Computed values

Compound, Symmetry, Method, Result
Hf3Pt2S7Se3, P3m1, r2SCAN+D3(BJ), cell volume 324.5 Å³; number of atoms in the cell 15
Ca₃SiO₅, #140, r²SCAN, cell volume (Z = 4) 440.3 Å³; volume per atom 12.23 Å³
NaIn₂I₃, #71, PET-OMat-S (machine-learned potential), cell volume (12 atoms) 490.7 Å³; volume per atom 40.89 Å³
HgZnS₂, #186, PET-OMAD-S+D3(BJ) (machine-learned potential), cell volume 342.8 Å³; number of formula units Z 4